Computed values

crystal, symmetry, system, functional, remark, result
Cu3Ag3Sn2Sb2, Pm, -, DFT (LDA), doubtful, DOS near EF (about ±0.2 eV) 0.375 states/eV per atom
Ta4NiP, P4/mcc, "(101) surface, 5.7 Å film", HSEsol, -, DOS near EF (about ±0.2 eV) 0.682 states/eV per atom
LiFeP, P4/nmm, at 1.5 GPa, TPSS, -, DOS near EF (about ±0.2 eV) 0.510 states/eV per atom
ZnAgSb, P6_3mc, -, DFT-PBEsol, doubtful, DOS near EF (about ±0.2 eV) 0.376 states/eV per atom
Fe6GaTl, P4/mmm, +1.5% biaxial strain in the (001) plane, DFT (LDA), -, "DOS near EF (about ±0.2 eV) 0.569 states/eV per atom; spin polarization near EF -21.97 %; largest local spin magnetic moment μ_spin 2.446 μ_B; magnetocrystalline anisotropy energy (MAE, easy axis positive) 0.031 meV/atom; Ku 0.405 MJ/m³; orbital magnetic moment of the most magnetic element 0.071 μ_B"
CaGe, Cmcm, +1.5% biaxial strain in the (001) plane, DFT (r2SCAN), -, DOS near EF (about ±0.2 eV) 0.378 states/eV per atom; E(ε) − E(0) 3.762 meV/atom; average of the two in-plane principal stresses (tension taken as positive) 1.572 GPa
Hf4CN2, I4/mmm, -, hybrid DFT (HSE06), -, DOS near EF (about ±0.2 eV) 0.355 states/eV per atom
HfAg2, P4/nmm, at 2.5 GPa, r²SCAN+SOC, doubtful, DOS near EF (about ±0.2 eV) 0.334 states/eV per atom
Ta4Cr, R-3m, -, DFT-PBEsol, -, DOS near EF (about ±0.2 eV) 1.137 states/eV per atom
Co2Ag3Al3, Cm, "(010) slab, 7.2 Å film", HSE03, -, DOS near EF (about ±0.2 eV) 0.290 states/eV per atom; spin polarization near EF -2.66 %; largest local spin magnetic moment μ_spin 1.994 μ_B
CaIr2SiP, I4mm, -, rSCAN, -, DOS near EF (about ±0.2 eV) 0.286 states/eV per atom
HfPtSe3Te, Cm, at 1.5 GPa, TM, -, DOS near EF (about ±0.2 eV) 0.227 states/eV per atom
CaCu4Sb2, R-3m, -, optB88-vdW, -, DOS near EF (about ±0.2 eV) 0.265 states/eV per atom
HfFe5, F-43m, at 5 GPa, DFT (LDA), -, DOS near EF (about ±0.2 eV) 1.330 states/eV per atom; spin polarization near EF -33.49 %; largest local spin magnetic moment μ_spin 2.527 μ_B
Cu2In3, P-3m1, -, WC, -, DOS near EF (about ±0.2 eV) 0.388 states/eV per atom
Mn2Fe3Pt2Ni, Pmm2, -, DFT (r2SCAN), not the ground state, DOS near EF (about ±0.2 eV) 0.570 states/eV per atom; spin polarization near EF -47.82 %; largest local spin magnetic moment μ_spin 3.926 μ_B
In7Te, Fm-3m, "+1.5% uniaxial strain along [110], other dimensions held", r²SCAN+SOC, "doubtful: the k-mesh, or the interpolation on it, may be too coarse", DOS near EF (about ±0.2 eV) 0.359 states/eV per atom
PtIr3Ge2Si2, Amm2, -, HISS+SOC, -, DOS near EF (about ±0.2 eV) 0.363 states/eV per atom
MoGeP, P4/nmm, -, DFT (r2SCAN), -, DOS near EF (about ±0.2 eV) 0.741 states/eV per atom
ScZn2Sb, I4/mmm, on the lattice of ScAu2Sb, DFT (LDA), -, DOS near EF (about ±0.2 eV) 0.686 states/eV per atom; average vF 5.386 10⁵ m/s
Ni4Al, I4/m, -, HISS, -, DOS near EF (about ±0.2 eV) 0.449 states/eV per atom
LaAuGa2, R-3m, -3% biaxial strain in the (0001) plane, r²SCAN+SOC, -, DOS near EF (about ±0.2 eV) 0.460 states/eV per atom; average vF 5.954 10⁵ m/s; E(ε) − E(0) 22.93 meV/atom; average of the two in-plane principal stresses (tension taken as positive) -5.813 GPa
Ir2Cu2Ag, C2/m, -, hybrid DFT (HSE06), -, DOS near EF (about ±0.2 eV) 0.475 states/eV per atom
PbGe3, P-4m2, "+1% biaxial strain in the (110) plane, other dimensions held", BLYP, -, DOS near EF (about ±0.2 eV) 0.211 states/eV per atom; average vF 5.734 10⁵ m/s; E(ε) − E(0) 1.432 meV/atom; average of the two in-plane principal stresses (tension taken as positive) 0.690 GPa